Simulation summary

1. monoclinic Hf2NiGe2 (space group C2/m, #12): DFT-r2SCAN elastic stiffness C44 111 GPa, elastic stiffness C55 75.3 GPa, elastic stiffness C66 91.3 GPa, elastic stiffness C15 -10.6 GPa, elastic stiffness C25 18.3 GPa, elastic stiffness C35 8.7 GPa
2. monoclinic Y4Co2Sn5 (space group C2/m, #12): DFT-r2SCAN elastic stiffness C46 4.8 GPa
3. tetragonal Sr6Sb3O2 (space group I4/mmm, #139): r²SCAN+rVV10 elastic stiffness C11 63.3 GPa, elastic stiffness C12 43.8 GPa, elastic stiffness C13 27.4 GPa, elastic stiffness C33 78.9 GPa, elastic stiffness C44 20.0 GPa, elastic stiffness C66 37.6 GPa
4. monoclinic NdSe2 (neodymium diselenide) (space group P2_1/c, #14): r²SCAN+rVV10 elastic stiffness C11 144 GPa, elastic stiffness C12 46.7 GPa, elastic stiffness C13 39.0 GPa, elastic stiffness C22 117 GPa, elastic stiffness C23 55.5 GPa, elastic stiffness C33 125 GPa